amorphous Si50Al29Hf21 oxide was studied in r2SCAN+rVV10 (remark: a learned potential made the glass), where its Cahill-Pohl minimum thermal conductivity at 300 K equals 1.1 W/(m K), its Cahill-Pohl minimum thermal conductivity at high temperature equals 1.2 W/(m K), its longitudinal speed of sound equals 5.58 km/s and its transverse speed of sound equals 3.24 km/s.

a-Sb5Te22S73 was studied in r2SCAN+rVV10 (remark: a learned potential made the glass; its conductivities tend to be high), where its Cahill-Pohl minimum thermal conductivity at 300 K equals 0.29 W/(m K), its Cahill-Pohl minimum thermal conductivity at high temperature equals 0.29 W/(m K), its longitudinal speed of sound equals 2.41 km/s and its transverse speed of sound equals 1.27 km/s.

Within r2SCAN+rVV10, amorphous In73Ga27 oxide (remark: a learned potential made the glass) is found to have a Cahill-Pohl minimum thermal conductivity at 300 K of 0.88 W/(m K), a Cahill-Pohl minimum thermal conductivity at high temperature of 0.97 W/(m K), a longitudinal speed of sound of 4.81 km/s and a transverse speed of sound of 2.45 km/s.

amorphous Hf67Ti25Ta8 oxide was studied in r2SCAN+rVV10 (remark: a learned potential made the glass), where its Cahill-Pohl minimum thermal conductivity at 300 K equals 0.95 W/(m K), its Cahill-Pohl minimum thermal conductivity at high temperature equals 1.1 W/(m K), its longitudinal speed of sound equals 4.86 km/s and its transverse speed of sound equals 2.59 km/s.

Within r2SCAN+rVV10, amorphous 87Al2O3·13La2O3 (remark: a learned potential made the glass) is found to have a Cahill-Pohl minimum thermal conductivity at 300 K of 1.2 W/(m K), a Cahill-Pohl minimum thermal conductivity at high temperature of 1.5 W/(m K), a longitudinal speed of sound of 6.77 km/s and a transverse speed of sound of 3.67 km/s.

Within r2SCAN+rVV10, amorphous 64.5TiO2-21.5SiO2-7.5La2O3-6.5HfO2 (mol%) (remark: a learned potential made the glass) is found to have a Cahill-Pohl minimum thermal conductivity at 300 K of 1.1 W/(m K), a Cahill-Pohl minimum thermal conductivity at high temperature of 1.2 W/(m K), a longitudinal speed of sound of 5.73 km/s and a transverse speed of sound of 3.01 km/s.

amorphous 45Ga2O3·21.7In2O3·33.3ZnO was studied in r2SCAN+rVV10 (remark: a learned potential made the glass), where its Cahill-Pohl minimum thermal conductivity at 300 K equals 0.98 W/(m K), its Cahill-Pohl minimum thermal conductivity at high temperature equals 1.1 W/(m K), its longitudinal speed of sound equals 5.29 km/s and its transverse speed of sound equals 2.72 km/s.

amorphous 49.5HfO2-40.7ZrO2-9.9Sc2O3 (mol%) was studied in r2SCAN+rVV10 (remark: a learned potential made the glass), where its Cahill-Pohl minimum thermal conductivity at 300 K equals 1.0 W/(m K), its Cahill-Pohl minimum thermal conductivity at high temperature equals 1.2 W/(m K), its longitudinal speed of sound equals 5.42 km/s and its transverse speed of sound equals 2.80 km/s.

amorphous 67.1SiO2-9.2La2O3-17.3TiO2-6.4B2O3 (mol%) was studied in r2SCAN+rVV10 (remark: a learned potential made the glass), where its Cahill-Pohl minimum thermal conductivity at 300 K equals 0.92 W/(m K), its Cahill-Pohl minimum thermal conductivity at high temperature equals 1.0 W/(m K), its longitudinal speed of sound equals 4.99 km/s and its transverse speed of sound equals 2.84 km/s.

Within r2SCAN+rVV10, a-Ge14Te16Se23S47 (remark: a learned potential made the glass; its conductivities tend to be high) is found to have a Cahill-Pohl minimum thermal conductivity at 300 K of 0.28 W/(m K), a Cahill-Pohl minimum thermal conductivity at high temperature of 0.29 W/(m K), a longitudinal speed of sound of 2.35 km/s and a transverse speed of sound of 1.28 km/s.

Within r2SCAN+rVV10, amorphous 49.6TiO2-23.3Bi2O3-18Ta2O5-9La2O3 (mol%) (remark: a learned potential made the glass) is found to have a Cahill-Pohl minimum thermal conductivity at 300 K of 0.77 W/(m K), a Cahill-Pohl minimum thermal conductivity at high temperature of 0.83 W/(m K), a longitudinal speed of sound of 4.18 km/s and a transverse speed of sound of 2.21 km/s.

Within r2SCAN+rVV10, amorphous 91.9GeO2·5.4Al2O3·2.7La2O3 (remark: a learned potential made the glass) is found to have a Cahill-Pohl minimum thermal conductivity at 300 K of 0.75 W/(m K), a Cahill-Pohl minimum thermal conductivity at high temperature of 0.80 W/(m K), a longitudinal speed of sound of 3.99 km/s and a transverse speed of sound of 2.33 km/s.